Within r²SCAN, HfTi5Al3 (P63/mcm) is found to have a largest spin moment within a sphere of 0.57 μB and a best other order less best altermagnet of -1.9 meV per magnetic atom.